## Nb5In (space group P4/mmm), +3.6% biaxial strain in the (001) plane
optB88-vdW results
computed electronic band gap: 0.00 eV

## AlSb2Se2Br4 (space group P-1)
HSE06 results
computed electronic band gap: 1.58 eV